Computed values

Ru4Co2V2Ta3TiCaSb7 in R3m by PBEsol => cell volume (hexagonal axes, 60 atoms) 1150 Å³, volume per atom 19.17 Å³
Ca3FeGe2O8 in C2/c by PBE+U => cell volume V (56 atoms) 739.2 Å³